Simulation summary

compound	symmetry	theory	result
La2Ge2Bi	No. 127	r2SCAN+rVV10	E above hull 92 meV/atom; cohesive energy E_c 4.73 eV atom⁻¹; total DOS at the Fermi energy 0.45 per eV per atom; bare Sommerfeld coefficient 5.25 mJ/(mol K²); ρ 7.75 g/cm³; E_form (SOC) -0.890 eV atom⁻¹
MnAuTe2	No. 166	r2SCAN+rVV10	E above hull 116 meV/atom; cohesive energy E_c 3.28 eV atom⁻¹; total DOS at the Fermi energy 0.24 per eV per atom; bare Sommerfeld coefficient 2.28 mJ/(mol K²); ρ 7.43 g/cm³; E_form (SOC) -0.190 eV atom⁻¹
Sm3Rh2	R-3	r²SCAN	total DOS at the Fermi energy 0.60 per eV per atom; bare Sommerfeld coefficient 7.10 mJ/(mol K²); ρ 8.94 g/cm³
dititanium carbide (Ti2C)	No. 227	GGA-PBEsol	lowest zone-centre optic mode frequency (negative when imaginary) 217.7 cm⁻¹; mean linear thermal expansivity at 300 K 4.500 ×10⁻⁶ K⁻¹; average Grüneisen parameter at 300 K 0.833; C_p at 300 K 57.00 J/(mol K); 298.15 K entropy 50.76 J/(mol K)
CaBe2N2	No. 140	r2SCAN, quasi-harmonic to first order, at constant pressure, with the electrons' part, if any	r2SCAN-calculated heat capacity Cp at 300 K 77.5 J/(mol K)
Ge2TeS2	No. 9	r2SCAN+rVV10	vibrational entropy at 50 K 37.0 J/(mol K); vibrational entropy at 100 K 79.0 J/(mol K); vibrational entropy at 200 K 143.0 J/(mol K); vibrational entropy at 298 K 187.0 J/(mol K); vibrational entropy at 600 K 270.5 J/(mol K); vibrational entropy at 1000 K 333.5 J/(mol K)
TiNiAl2	No. 123	PBEsol+DMFT	electronic specific heat coefficient C_el/T 5.764 mJ/(mol K²)
MgAl2SiN4	Pmn21	r2SCAN, harmonic	ratio of upper to lower edge energy of the lowest-energy phonon gap with the r2SCAN meta-GGA (taken as 1 if gapless) 1; DFT-r2SCAN zero point energy 98.9 meV/atom; S_vib(298 K, r2SCAN) 82.4 J/(mol K)